Simulation summary

Sr2As2O7 (C2/m)
functional: DFT (r2SCAN)
energy separation between the two highest valence bands: 0.07 eV

Li$_{2}$(SH)(SeH) (Pm)
functional: DFT (r2SCAN)
energy separation between the two highest valence bands: 0.35 eV

Li$_{4}$NBr (R-3m)
functional: DFT (r2SCAN)
energy separation between the two highest valence bands: 0.00 eV

C18H32N8O6PtS4 (P-1)
functional: r²SCAN+rVV10
energy separation between the two highest valence bands: 0.01 eV

AgAsS (Pnma)
functional: DFT (r2SCAN)
energy separation between the two highest valence bands: 0.29 eV

Na6OCl4 (R-3c)
functional: DFT (r2SCAN)
energy separation between the two highest valence bands: 0.16 eV

K$_{2}$PbMgO$_{4}$ (P2/m)
functional: DFT (r2SCAN)
energy separation between the two highest valence bands: 0.09 eV

ScZnAgCl6 (#163)
functional: DFT (r2SCAN)
energy separation between the two highest valence bands: 0.00 eV

BiInTa$_{2}$O$_{8}$ (P-1)
functional: DFT (r2SCAN)
energy separation between the two highest valence bands: 0.06 eV

Ag$_{3}$PbF$_{7}$ (Cm)
functional: DFT (r2SCAN)
energy separation between the two highest valence bands: 0.00 eV

K$_{3}$LiMg$_{2}$Cl$_{8}$ (P-3m1)
functional: r²SCAN+rVV10
energy separation between the two highest valence bands: 0.05 eV

CaHf(AsO$_{4}$)$_{2}$ (I-4m2)
functional: DFT (r2SCAN)
energy separation between the two highest valence bands: 0.07 eV

CsAlP2TeS6 (C2)
functional: r²SCAN+rVV10
energy separation between the two highest valence bands: 0.20 eV

K$_{6}$Na$_{3}$AlSb$_{4}$ (P6$_{3}$/mmc)
functional: r²SCAN+rVV10
energy separation between the two highest valence bands: 0.00 eV

BaTeSe$_{3}$ (P2$_{1}$/m)
functional: r²SCAN+rVV10
energy separation between the two highest valence bands: 0.16 eV

Sr2GaO3Cl (P4/nmm)
functional: DFT (r2SCAN)
energy separation between the two highest valence bands: 0.00 eV